According to DFT (PBEsol), SrCa$_{2}$P$_{2}$ (space group P$\bar{3}$m1, no. 164) has a n$_{∞}$ (orientational average) of 2.633.